formula  space group  method  remark  result
MgZn$_3$O$_4$  P3m1  GGA-PBEsol  -  cell volume 94.89 Å³; number of formula units Z 1; volume per atom 11.86 Å³
Ti$_3$MoNi$_2$  P4/mmm  EAM (force field)  doubtful: it relaxed to a cell whose proportions differ from the given one's by over 8%  unit cell volume (Z = 1) 90.35 Å³
bcc caesium  -  r2SCAN+rVV10  -  unit-cell volume 234.2 Å³; number of atoms in the cell 2; volume per atom 117.1 Å³
RhPdGaAl  P4mm  r²SCAN  -  volume of the conventional unit cell (Z = 1) 55.52 Å³
LiLa(CN2)2  P21/m  r2SCAN+rVV10  -  unit cell volume (16 atoms) 201.9 Å³
Ba$_5$P$_2$OSe  Cmc2$_1$  r2SCAN+rVV10  -  volume of the unit cell 1151 Å³; number of formula units Z 4
Mg4BeGa6Al4Te20  C2  r²SCAN  -  cell volume (Z = 2) 2237 Å³
C$_5$As$_4$  R3c  HSE06+D3(BJ)  -  cell volume V (hexagonal axes, Z = 6) 1152 Å³
ScGaAl$_2$N$_4$  P1  GGA-PBEsol  -  unit cell volume 185.0 Å³; number of formula units Z 2
TlIF$_6$  R$\bar{3}$m  LDA  -  cell volume (hexagonal axes, Z = 3) 389.0 Å³; volume per atom 16.21 Å³
gallium(III) antimonide  -  LDA  -  unit cell volume (8 atoms) 221.0 Å³
C3H12AlN  R3m  PET-OMAD-S+D3(BJ) (machine-learned potential)  -  conventional cell volume (hexagonal axes) 446.7 Å³; number of formula units Z 3
AgIn23Sb8S48  Pm  HSEsol  -  conventional cell volume (Z = 1) 1868 Å³
K$_2$HBr$_5$  Fmmm  r2SCAN+rVV10  -  volume of the unit cell 969.0 Å³; number of atoms in the cell 32; volume per atom 30.28 Å³
Sr$_2$ZnTe$_3$  Pnma  r2SCAN+rVV10  -  conventional cell volume (24 atoms) 777.8 Å³; volume per atom 32.41 Å³
HfTi7Sn16O32  I222  r²SCAN  -  cell volume (112 atoms) 1749 Å³
Mg$_2$ZnO$_3$  Cmcm  rigid-ion Morse (force field)  -  unit cell volume (Z = 4) 266.8 Å³; volume per atom 11.12 Å³
CdI2-type hafnium(IV) sulfide  -  r2SCAN+D3(BJ)-ATM  -  cell volume 67.67 Å³; number of atoms in the cell 3
Al$_4$In$_2$WO$_{12}$  P1  MACE-MPA-0+D3(BJ) (machine-learned potential)  -  cell volume V 197.8 Å³; number of atoms in the cell 19
FeV2Se4  C2/m  r²SCAN  -  unit cell volume (Z = 2) 270.5 Å³; volume per atom 19.32 Å³
Sc$_2$Rh$_3$Zn  P$\bar{3}$m1  r²SCAN  -  unit cell volume (Z = 1) 91.74 Å³
As$_5$S$_6$Cl$_7$  P1  r2SCAN+D4  -  unit cell volume (18 atoms) 507.6 Å³
La$_2$Ni$_2$I  C2/m  r2SCAN+rVV10  -  unit cell volume 258.8 Å³; number of formula units Z 2
BeAl$_3$As$_3$Te  Pmn2$_1$  HSEsol  -  volume of the unit cell (Z = 2) 357.6 Å³
HfV2C2  R-3m  GGA-PBEsol  -  volume of the conventional unit cell (hexagonal axes) 170.4 Å³; number of formula units Z 3
SrCa3Te3S  Amm2  r²SCAN  -  unit cell volume (16 atoms) 500.2 Å³; volume per atom 31.27 Å³
PtAgCu2  P4mm  optB86b-vdW  -  unit cell volume 55.78 Å³; number of atoms in the cell 4; volume per atom 13.95 Å³
CrRu  Pm-3m  r²SCAN  -  unit cell volume 26.81 Å³; number of atoms in the cell 2
TbMo3Fe9  Imm2  GGA-PBE  -  unit cell volume 351.0 Å³; number of formula units Z 2
ordered AlP$_{0.5}$As$_{0.5}$  P3m1  SevenNet-0 (machine-learned potential)  -  unit cell volume 88.61 Å³; number of atoms in the cell 4; volume per atom 22.15 Å³
magnesium monoxide  -  GGA-PBE  -  conventional cell volume 76.96 Å³; number of atoms in the cell 8
YZr$_2$Ni  P4mm  GGA-PBEsol  -  conventional cell volume (4 atoms) 83.38 Å³